Calculated properties

| formula | symmetry | case | functional | result |
|---|---|---|---|---|
| ordered Rb₀.₅K₀.₅CoBr₃ | No. 15 | - | r2SCAN+U+rVV10 | Br 4p electron count per atom (filled states) 5.6; barycentre of the filled part of the Br 4p band referenced to the valence band edge E_v -1.37 eV |
| ordered CaIn₀.₅Al₀.₅F₄ | No. 10 | - | r²SCAN | hole mass 3° off the ab-plane normal 1.4 m0; hole effective mass along [010] 1.8 m0; effective hole mass along a direction 3° from the a axis 12 m0 |
| Li3YBi2 | P-3m1 | - | r²SCAN | theoretical density 6.42 g/cm^3; energy relative to competing phases -14 meV per atom; E_coh per atom 3.05 eV/atom; Fermi-level density of states 0.01 per eV per atom |
| Al₃NP₂ | No. 21 | - | r²SCAN | a 5.095 Å; b 15.20 Å; length of lattice vector c 5.111 Å; theoretical density 2.634 g/cm^3; average nearest-neighbour interatomic distance 2.098 Å |
| Ba2GaSn3 | Cm | (20-1) surface, ending in Ga over Ba | r²SCAN | work function Φ 3.3 eV |
| Sc₃PdGa₂ | No. 123 | - | PET-MAD-S 1.6 (machine-learned potential) | formation energy from the elements -0.7 eV/atom |
| Fe2Ir | C2/m | - | r²SCAN | resistivity × MFP, worst axis 13.0 ×10⁻¹⁶ Ω m²; spin polarization of the current 58 % |
| Co₃Rh₂Ir₄ | No. 12 | - | r²SCAN | rigidity modulus 148 GPa; modulus of elasticity in tension 378 GPa; lateral contraction ratio ν 0.28; theoretical density 16.2 g/cm^3; hydrostatic bulk modulus 281 GPa; universal anisotropic index 0.71 |